Computed values

Compound	Symmetry	Method	Remark	Result
NiScLiSi	F-43m	SCAN	-	unit-cell volume 209.6 Å³; number of atoms in the cell 16; volume per atom 13.10 Å³
Ge2SbGaTe5	P3m1	rev-vdW-DF2	-	unit-cell volume (9 atoms) 254.6 Å³
Ir3Fe	Pm-3m	PET-OMat-S (machine-learned potential)	not the ground state	unit-cell volume 55.66 Å³; number of atoms in the cell 4; volume per atom 13.91 Å³
La15Y4In	P4/mmm	r²SCAN	-	unit-cell volume (Z = 1) 723.8 Å³
V4Zr2Ge3C3	C2/c	r²SCAN	-	unit-cell volume (Z = 4) 630.2 Å³
Ag4BrCl3	Pm-3m	LDA	-	unit-cell volume 162.1 Å³; number of atoms in the cell 8
AlFe4Ti2SiH	Pmmm	r²SCAN	-	unit-cell volume 95.49 Å³; number of formula units Z 1; volume per atom 10.61 Å³
Mn3Rb2Br8	R-3m	r2SCAN+U+rVV10	-	unit-cell volume (hexagonal axes) 1279 Å³; number of formula units Z 3
Ca2B2SiO7	P-421m	PBEsol	-	unit-cell volume (24 atoms) 241.2 Å³; volume per atom 10.05 Å³
Hg2AgBSe4	I-4	r2SCANh	-	unit-cell volume 383.6 Å³; number of atoms in the cell 16
LaPdSn2	Cmcm	MACE-MPA-0 (machine-learned potential)	-	unit-cell volume 410.1 Å³; number of atoms in the cell 16
MnNi31O32	Immm	r2SCAN+U	-	unit-cell volume (128 atoms) 1178 Å³
SnNb4Ta2C2P3	P-6m2	r²SCAN	-	unit-cell volume 181.6 Å³; number of atoms in the cell 12; volume per atom 15.13 Å³
Mo5Tl4O17	P-1	r²SCAN	-	unit-cell volume 853.8 Å³; number of formula units Z 2
CuAl2PSe2	I-4m2	PBEsol	-	unit-cell volume (Z = 2) 252.4 Å³; volume per atom 21.04 Å³
Zr2BAs	Cmcm	r2SCAN+SOC	-	unit-cell volume 270.8 Å³; number of formula units Z 4
Sn2GaCoSb3	R-3m	r2SCAN+rVV10	-	unit-cell volume (hexagonal axes, Z = 6) 1143 Å³
Hg3SSeTe	Imm2	Stillinger-Weber (force field)	-	unit-cell volume (Z = 2) 345.3 Å³
CuCaGe	P-6m2	r²SCAN	-	unit-cell volume 59.70 Å³; number of formula units Z 1
GeZrO4	P-4m2	PBE	-	unit-cell volume (Z = 1) 66.16 Å³
CSe2	P42/mnm	r2SCAN+D4	-	unit-cell volume (6 atoms) 187.2 Å³; volume per atom 31.20 Å³
Sc2K2O2TeS	Pmm2	r²SCAN	-	unit-cell volume (Z = 1) 206.7 Å³
PbMgLa2	Fm-3m	HSE06	-	unit-cell volume 500.1 Å³; number of formula units Z 4; volume per atom 31.26 Å³
Lu2BaO4	Fd-3m	MACE-MPA-0 (machine-learned potential)	-	unit-cell volume 941.7 Å³; number of formula units Z 8
BaZn2O3	Cmc21	r2SCAN+rVV10	-	unit-cell volume 354.0 Å³; number of formula units Z 4; volume per atom 14.75 Å³
AuOsYLu	F-43m	r²SCAN	-	unit-cell volume (Z = 4) 327.6 Å³; volume per atom 20.47 Å³
Ni3IrTi3Si5	R3m	PBEsol	-	unit-cell volume (hexagonal axes) 524.0 Å³; number of formula units Z 3
AlZnCa2	P4/mmm	r²SCAN	-	unit-cell volume (Z = 1) 100.8 Å³
Al2Ga6Mg	C2/c	r²SCAN	-	unit-cell volume (36 atoms) 656.3 Å³
AuRh7	Fm-3m	r2SCAN+D3(BJ)-ATM+SOC	-	unit-cell volume 450.3 Å³; number of formula units Z 4; volume per atom 14.07 Å³
Al2Ga3InP6	R3	PBEsol	-	unit-cell volume (hexagonal axes) 756.6 Å³; number of atoms in the cell 36
Mg3PAs	Cmme	PET-MAD-S 1.6 (machine-learned potential)	-	unit-cell volume 448.1 Å³; number of atoms in the cell 20; volume per atom 22.40 Å³